[SevenNet-0 (machine-learned potential)] PbGe3SSe3 (R3m) (remark: doubtful: it relaxed to a cell whose proportions differ from the given one's by over 8%): conventional cell volume (hexagonal axes) = 622.1 Å³, number of atoms in the cell = 24
[BEEF-vdW] Mg2Si (Fm-3m): cell volume V = 258.1 Å³, number of atoms in the cell = 12
[DFT (PBEsol)] RbLiCrO4 (P63): unit cell volume = 228.0 Å³, number of atoms in the cell = 14
[PW91] Ni4CoSi10 (Immm): volume of the conventional unit cell (30 atoms) = 403.5 Å³
[DFT (PBEsol)] Zr4CN2 (I4/mmm): volume of the unit cell (Z = 2) = 194.2 Å³
[r2SCAN+rVV10] Th5CdSe4 (R-3m): conventional cell volume (hexagonal axes, 30 atoms) = 813.6 Å³
[DFT (PBEsol)] SmLaSb2Te2 (P4mm): unit cell volume = 175.2 Å³, number of formula units Z = 1
[r2SCAN+rVV10] K2Pd3S6 (C2/m): unit cell volume (22 atoms) = 468.8 Å³